Within HSE06+D3, Ta₂CS₂ (space group R-3m, rhombohedral) is found to have a conventional cell volume (hexagonal axes, 15 atoms) of 222.0 Å³.
Within r2SCAN+U, LaTi₃O₆ (space group Cc, monoclinic) is found to have a unit cell volume of 1039 Å³ and a number of formula units Z of 8.
WMoTe₄ (space group Cm, monoclinic) was studied in r2SCAN+rVV10, where its conventional cell volume equals 310.4 Å³ and its number of formula units Z equals 2.
Within MS0, Mg₃SSe₂ (space group Immm, orthorhombic) is found to have a cell volume V (12 atoms) of 233.3 Å³.